Calculated properties

Crystal	Symmetry	Functional	Unit cell volume (28 atoms) [Å³]	Volume per atom [Å³]
GaAl₆Sb₃As₄	C2/m, no. 12	SOGGA	561.3	20.05